1. orthoferrite EuFeO3 (space group Pnma): r2SCAN+U mean Bader charge on europium atoms 2.07 e, mean Bader charge on iron atoms 1.89 e, mean Bader charge on oxygen atoms -1.32 e
2. monoclinic AgY4Te2Se (space group P2/m): r2SCAN+rVV10 mean Bader charge on silver atoms -2.05 e, mean Bader charge on yttrium atoms 1.67 e, mean Bader charge on tellurium atoms -1.51 e, mean Bader charge on selenium atoms -1.63 e
3. monoclinic lithium gold oxide (Li5AuO4) (space group C2/m): r2SCAN mean Bader charge on lithium atoms 0.89 e, mean Bader charge on gold atoms 0.98 e, mean Bader charge on oxygen atoms -1.35 e
4. tetragonal intermetallic TaPt6Cu (space group P4/mmm): r2SCAN mean Bader charge on tantalum atoms 1.90 e, mean Bader charge on platinum atoms -0.39 e, mean Bader charge on copper atoms 0.43 e
5. trigonal scandium platinum gold germanide (Sc2PtAuGe2) (space group P3m1): r2SCAN mean Bader charge on scandium atoms 1.64 e, mean Bader charge on platinum atoms -1.54 e, mean Bader charge on gold atoms -1.24 e, mean Bader charge on germanium atoms -0.25 e
6. Na2Ra2UO2S4 (space group P-1): r2SCAN mean Bader charge on sodium atoms 0.87 e, mean Bader charge on radium atoms 1.57 e, mean Bader charge on uranium atoms 2.58 e, mean Bader charge on oxygen atoms -1.14 e, mean Bader charge on sulfur atoms -1.30 e
7. LiPu4O12 (space group P-1): r2SCAN+U mean Bader charge on lithium atoms 0.92 e, mean Bader charge on plutonium atoms 2.69 e, mean Bader charge on oxygen atoms -0.97 e
8. hexagonal intermetallic TbAuSn (space group P63mc): r2SCAN mean Bader charge on terbium atoms 1.60 e, mean Bader charge on gold atoms -1.33 e, mean Bader charge on tin atoms -0.27 e
9. rhombohedral hafnium tin carbide (Hf6SnC) (space group R-3): r2SCAN mean Bader charge on hafnium atoms 0.65 e, mean Bader charge on tin atoms -1.48 e, mean Bader charge on carbon atoms -2.43 e
10. BaNi6Al12 (space group R-3m): r2SCAN mean Bader charge on barium atoms 1.18 e, mean Bader charge on nickel atoms -3.10 e, mean Bader charge on aluminum atoms 1.45 e
11. monoclinic thallium strontium zinc bromide (TlSrZnBr5) (space group C2/c): r2SCAN+rVV10 mean Bader charge on thallium atoms 0.73 e, mean Bader charge on strontium atoms 1.59 e, mean Bader charge on zinc atoms 1.04 e, mean Bader charge on bromine atoms -0.67 e
12. Y2Rh3IrSi4 (space group P-4m2): r2SCAN mean Bader charge on yttrium atoms 1.78 e, mean Bader charge on rhodium atoms -1.06 e, mean Bader charge on iridium atoms -1.79 e, mean Bader charge on silicon atoms 0.35 e
13. tetragonal scandium hafnium zirconium oxide (Sc2HfZrO) (space group P4/mmm): r2SCAN mean Bader charge on scandium atoms 1.23 e, mean Bader charge on hafnium atoms -1.25 e, mean Bader charge on zirconium atoms 0.33 e, mean Bader charge on oxygen atoms -1.54 e
14. orthorhombic VSrSi2O7 (space group Cmcm): r2SCAN+U mean Bader charge on strontium atoms 1.69 e, mean Bader charge on vanadium atoms 2.15 e, mean Bader charge on silicon atoms 3.34 e, mean Bader charge on oxygen atoms -1.50 e
15. cubic lithium palladium antimonide (Li2PdSb) (space group F-43m): r2SCAN mean Bader charge on lithium atoms 0.86 e, mean Bader charge on palladium atoms -0.98 e, mean Bader charge on antimony atoms -0.74 e
16. cubic intermetallic ScRhIrGa (space group F-43m): r2SCAN mean Bader charge on scandium atoms 1.59 e, mean Bader charge on rhodium atoms -0.76 e, mean Bader charge on iridium atoms -1.34 e, mean Bader charge on gallium atoms 0.51 e